Simulation summary

K2Sn5Cl12 [C2/m] | r2SCAN+rVV10 | average Bader charge of K 0.85 e | average Bader charge of Sn 1.32 e | average Bader charge of Cl -0.69 e
C₈H₂₀AuF₆N₄P [No. 12] | r2SCAN+rVV10 | average Bader charge of N -1.30 e | average Bader charge of H 0.10 e | average Bader charge of Au 0.15 e | average Bader charge of C 0.51 e | average Bader charge of P 4.00 e | average Bader charge of F -0.83 e
Cs2LiIr(CN)6 [Fm-3m] | r2SCAN | average Bader charge of Cs 0.93 e | average Bader charge of Li 0.92 e | average Bader charge of Ir 1.09 e | average Bader charge of C 0.81 e | average Bader charge of N -1.45 e
MgAg₂In₂ [No. 59] | r2SCAN | average Bader charge of Mg 1.56 e | average Bader charge of Ag -0.90 e | average Bader charge of In 0.12 e
CsKGeTeS₂ [No. 12] | r2SCAN+rVV10 | average Bader charge of Cs 0.80 e | average Bader charge of K 0.82 e | average Bader charge of Ge 1.14 e | average Bader charge of Te -0.75 e | average Bader charge of S -1.00 e
Y₂ScMg₆ [No. 191] | r2SCAN | average Bader charge of Y 0.72 e | average Bader charge of Sc 0.46 e
LuHfF₇ [No. 4] | r2SCAN | average Bader charge of Lu 2.42 e | average Bader charge of Hf 2.94 e | average Bader charge of F -0.77 e
Ca₂Ni₂Ag [No. 71] | r2SCAN | average Bader charge of Ca 1.30 e | average Bader charge of Ni -0.86 e | average Bader charge of Ag -0.89 e
CrMnRuSi [No. 216] | r2SCAN | average Bader charge of Cr 0.57 e | average Bader charge of Mn 0.55 e | average Bader charge of Ru -0.99 e | average Bader charge of Si -0.14 e
YAg2Ga2 [P4/nmm] | r2SCAN | average Bader charge of Y 1.73 e | average Bader charge of Ag -0.75 e | average Bader charge of Ga -0.12 e
InAl₂CrSe₆ [No. 15] | r2SCAN | average Bader charge of In 1.29 e | average Bader charge of Al 2.23 e | average Bader charge of Cr 1.30 e | average Bader charge of Se -1.18 e
Bi₂CoO₆ [No. 150] | r2SCAN+U | average Bader charge of Bi 2.43 e | average Bader charge of Co 1.58 e | average Bader charge of O -1.07 e
Sr₄NiAu [No. 15] | r2SCAN | average Bader charge of Sr 1.04 e | average Bader charge of Ni -2.37 e | average Bader charge of Au -1.81 e
RbKPdS₂ [No. 44] | r2SCAN+rVV10 | average Bader charge of Rb 0.78 e | average Bader charge of K 0.80 e | average Bader charge of Pd 0.22 e | average Bader charge of S -0.90 e
WMo₂O₆ [No. 136] | r2SCAN+U | average Bader charge of W 3.21 e | average Bader charge of Mo 2.05 e | average Bader charge of O -1.22 e
KLiInF5 [C2/c] | r2SCAN | average Bader charge of K 0.91 e | average Bader charge of Li 0.92 e | average Bader charge of In 2.20 e | average Bader charge of F -0.80 e
SrYAuTe₃ [No. 62] | r2SCAN+rVV10 | average Bader charge of Sr 1.48 e | average Bader charge of Y 1.86 e | average Bader charge of Au -0.37 e | average Bader charge of Te -0.99 e
La2AsS [R-3m] | r2SCAN+rVV10 | average Bader charge of La 1.63 e | average Bader charge of As -1.76 e | average Bader charge of S -1.50 e
InCrSbF₆ [No. 1] | r2SCAN+U+rVV10 | average Bader charge of In 0.96 e | average Bader charge of Cr 1.56 e | average Bader charge of Sb 2.22 e | average Bader charge of F -0.79 e
Ba₃ScNb₂O₉ [No. 164] | r2SCAN | average Bader charge of Ba 1.57 e | average Bader charge of Sc 2.05 e | average Bader charge of Nb 2.67 e | average Bader charge of O -1.35 e
C₁₄H₁₀BrN₃O₃S [No. 2] | r2SCAN+rVV10 | average Bader charge of C 0.19 e | average Bader charge of H 0.18 e | average Bader charge of O -0.73 e | average Bader charge of N -0.75 e | average Bader charge of S 0.04 e | average Bader charge of Br -0.07 e
V6MoCr3 [P21/m] | r2SCAN | average Bader charge of V 0.38 e | average Bader charge of Mo -0.93 e | average Bader charge of Cr -0.45 e
Mg₈RuIr₂ [No. 71] | r2SCAN | average Bader charge of Mg 1.49 e | average Bader charge of Ru -4.14 e | average Bader charge of Ir -3.91 e
RhZn₁₃ [No. 12] | r2SCAN | average Bader charge of Rh -0.92 e | average Bader charge of Zn 0.07 e